[MACE-MPA-0 (machine-learned potential)] ScSr₂ (I4/mmm): unit cell volume (6 atoms) = 249.0 Å³, volume per atom = 41.50 Å³
[PET-OMat-S (machine-learned potential)] C₃N₃Nb₅W (P3m1): unit cell volume = 135.1 Å³, number of atoms in the cell = 12, volume per atom = 11.26 Å³
[r2SCAN] ordered ZnS₀.₆Se₀.₂Te₀.₂ (Imm2): unit cell volume (20 atoms) = 437.0 Å³
[PBEsol] FeTi₃ (Immm): unit cell volume (Z = 2) = 115.0 Å³
[PBEsol] rutile HfO₂: unit cell volume (6 atoms) = 75.28 Å³, volume per atom = 12.55 Å³
[MACE-MPA-0+D3(BJ) (machine-learned potential)] ilmenite-type CdO₃Sn: unit cell volume (hexagonal axes) = 397.0 Å³, number of atoms in the cell = 30, volume per atom = 13.23 Å³
[r2SCAN] LaAlSn2 (Cmcm): unit cell volume (16 atoms) = 418.1 Å³
[GAM] AgAl₇ (Pmmm): unit cell volume (Z = 1) = 126.5 Å³
[SCAN] B2 AgSc (Pm-3m): unit cell volume (2 atoms) = 39.16 Å³
[HSE06] HgMgTe₂ (Fdd2): unit cell volume = 1104 Å³, number of formula units Z = 8
[MACE-MPA-0 (machine-learned potential)] InNi₂Y₂ (Immm): unit cell volume (10 atoms) = 202.2 Å³
[MACE-MPA-0 (machine-learned potential)] As₃PSb₄Sc₈ (I4/mmm): unit cell volume = 736.7 Å³, number of formula units Z = 2, volume per atom = 23.02 Å³